| Compound | Symmetry | Case | Method | Remark | Enthalpy of solution from the pure element [eV] |
|---|---|---|---|---|---|
| ZrGe2 | Cmcm | single gallium impurity atom | r2SCAN meta-GGA | it replaces Ge; with a chemical potential of -0.13 eV for the replaced atom | -0.40 |
| AlB2-type TaB2 | P6/mmm | dilute N substituting for B (NB) | r2SCAN meta-GGA | with a chemical potential of -0.46 eV for the replaced atom | 3.39 |
| anti-ThCr2Si2-type La2BiO2 | - | single cobalt impurity atom | r2SCAN meta-GGA | it replaces Bi; with a chemical potential of -1.52 eV for the replaced atom | 1.59 |
| Ti4Ge3Si | P21/m | single barium impurity atom | r2SCAN meta-GGA | it replaces Ti; with a chemical potential of -1.33 eV for the replaced atom | 3.94 |